{"compound": "Ru2ZrSn", "space_group": "Fm-3m", "method": "r2SCAN meta-GGA", "magnetic moment [μB/formula unit]": 0.00}
{"compound": "Ta2SiTe2", "space_group": "R3m", "method": "r2SCAN meta-GGA", "magnetic moment [μB/formula unit]": 0.00}
{"compound": "LiMnPO4", "space_group": "P-421m", "method": "LAK", "remark": "not the ground state", "magnetic moment [μB/formula unit]": 5.00}
{"compound": "cubic perovskite BaMoO3", "method": "DFT (PBEsol)", "magnetic moment [μB/formula unit]": 0.00}
{"compound": "Bi2CoFeO6 (bismuth cobalt iron oxide)", "space_group": "P2/c", "method": "r2SCAN+U", "magnetic moment [μB/formula unit]": 0.00}
{"compound": "Mn2Rh3Sb (manganese rhodium antimonide)", "space_group": "P-3m1", "method": "r2SCAN meta-GGA", "magnetic moment [μB/formula unit]": 10.00}
{"compound": "Pd5Se2 (palladium selenide)", "space_group": "C2/c", "method": "r2SCAN meta-GGA", "magnetic moment [μB/formula unit]": 0.00}
{"compound": "BN", "space_group": "P63/mmc", "method": "r2SCAN meta-GGA", "magnetic moment [μB/formula unit]": 0.00}
{"compound": "intermetallic Hf3Ti2Al3", "space_group": "P63/mcm", "method": "r2SCAN meta-GGA", "magnetic moment [μB/formula unit]": 0.00}
{"compound": "Li3TiTaSi2O10", "space_group": "Cmme", "method": "DFT (PBEsol)", "magnetic moment [μB/formula unit]": 0.00}
{"compound": "MnCoRuGa", "space_group": "F-43m", "method": "r2SCAN meta-GGA", "magnetic moment [μB/formula unit]": 0.00}
{"compound": "intermetallic Ca3Pr3Mg4Pd12", "space_group": "R3m", "method": "r2SCAN meta-GGA", "remark": "4f moments left out", "magnetic moment [μB/formula unit]": 0.00}
{"compound": "TiGe3N5", "space_group": "P21/m", "method": "r2SCAN meta-GGA", "magnetic moment [μB/formula unit]": 0.00}
{"compound": "CdIn4Sb4S", "space_group": "R3m", "method": "r2SCAN meta-GGA", "magnetic moment [μB/formula unit]": 0.00}
{"compound": "Ag2Sb2MnTe6", "space_group": "C2/m", "method": "MS0", "remark": "another spin order may be lower", "magnetic moment [μB/formula unit]": 3.82}
{"compound": "intermetallic VCu5", "space_group": "P2/m", "method": "vdW-DF-C09", "remark": "another spin order may be lower", "magnetic moment [μB/formula unit]": 2.28}
{"compound": "intermetallic Ho2NiIn", "space_group": "Cmcm", "method": "r2SCAN meta-GGA", "remark": "4f moments left out", "magnetic moment [μB/formula unit]": 0.00}
{"compound": "MoFeP (molybdenum iron phosphide)", "space_group": "Pnma", "method": "r2SCAN meta-GGA", "remark": "the magnetic order is undecided", "magnetic moment [μB/formula unit]": 0.00}
{"compound": "intermetallic Sc2MnNiAu8", "space_group": "I4/mmm", "method": "HSE06 hybrid DFT", "remark": "another spin order may be lower", "magnetic moment [μB/formula unit]": 4.97}
{"compound": "LiGeSe", "space_group": "C2/c", "method": "r2SCAN+rVV10", "magnetic moment [μB/formula unit]": 0.00}
{"compound": "TaTi2CN2", "space_group": "Cm", "method": "DFT (PBEsol)", "magnetic moment [μB/formula unit]": 0.50}
{"compound": "CsCrIBr2", "space_group": "P4/mmm", "method": "r2SCAN+U+rVV10", "magnetic moment [μB/formula unit]": 4.0}
{"compound": "L21 Au2MnAl", "method": "r2SCAN meta-GGA", "magnetic moment [μB/formula unit]": 4.13}
{"compound": "Li5N2 (lithium nitride)", "space_group": "I41/amd", "method": "r2SCAN meta-GGA", "magnetic moment [μB/formula unit]": 1.00}